PET-MAD-S 1.6 (machine-learned potential) predicts that TiScGeN in P$\bar{3}$m1 has a lowest zone-center optical phonon frequency (negative if imaginary) of 87.04 cm^-1.
GFN1-xTB (tight binding) predicts that InGaBAlP$_4$ in Pm has a lowest zone-center optical phonon frequency (negative if imaginary) of 25.75 cm^-1.
DFT-PBEsol gives Mg4ZnCdSe6 in C2/m a lowest zone-center optical phonon frequency (negative if imaginary) of 44.10 cm^-1.
DFT-PBEsol gives ordered Ta$_{2.5}$Nb$_{0.5}$C$_2$ in P4/m (under 6 GPa pressure) a lowest zone-center optical phonon frequency (negative if imaginary) of 97.34 cm^-1.
PET-MAD-S 1.6 (machine-learned potential) gives PbZnCu$_2$O$_4$ in C2/m a lowest zone-center optical phonon frequency (negative if imaginary) of 74.30 cm^-1.
DFT-PBEsol predicts that Ta2GeSi3 in Cm has a lowest zone-center optical phonon frequency (negative if imaginary) of 135.7 cm^-1, an electron-phonon mass enhancement parameter λ of 0.277 and a mean free path of electrons at room temperature of 13.49 nm.
DFT-PBEsol gives BAl2N3 in Cc (+2% biaxial strain in the (100) plane, other dimensions held) a lowest zone-center optical phonon frequency (negative if imaginary) of 244.8 cm^-1, a mean electronic dielectric constant ε$_∞$ of 4.939 and a static refractive index n(0) averaged over directions of 2.222.
HISS gives CuNiIr in I4mm a lowest zone-center optical phonon frequency (negative if imaginary) of 133.2 cm^-1.
DFT-PBEsol gives In7P6As in R3m a lowest zone-center optical phonon frequency (negative if imaginary) of 28.41 cm^-1, an average lattice thermal conductivity at room temperature of 29.49 W/(m·K), a 300 K lattice thermal conductivity (LTC) transverse to the c axis of 31.23 W/(m·K), a lattice thermal conductivity parallel to c (300 K) of 26.00 W/(m·K) and a κ$_l$,avg (300 K, no isotope scattering) of 29.63 W/(m·K).
SevenNet-0 (machine-learned potential) predicts that AuNi$_2$Pt$_3$ in P4/mmm has a lowest zone-center optical phonon frequency (negative if imaginary) of 31.10 cm^-1.
DFT-PBEsol predicts that ordered Sn$_{0.375}$Ge$_{0.625}$ in Cm (biaxial ε$_∥$ = +1%, (001) plane) has a lowest zone-center optical phonon frequency (negative if imaginary) of 38.06 cm^-1.
MACE-MPA-0 (machine-learned potential) gives Cu$_2$ScLuO$_2$Te$_2$ in P4mm a lowest zone-center optical phonon frequency (negative if imaginary) of 25.25 cm^-1.